Computed values

r²SCAN gives LaCuSnS3 (space group Pnma) a conventional cell volume of 532.6 Å³ and a number of atoms in the cell of 24.
MACE-MPA-0 (machine-learned potential) gives orthorhombic YbNi₂P₂ (space group Fmmm) a unit cell volume (Z = 4) of 280.1 Å³.
r²SCAN gives trigonal MgZrN₂ (space group P3m1) a volume of the conventional unit cell of 50.76 Å³ and a number of atoms in the cell of 4.
r²SCAN predicts that orthorhombic CsHfON (space group I2₁2₁2₁) has a cell volume V (16 atoms) of 351.8 Å³.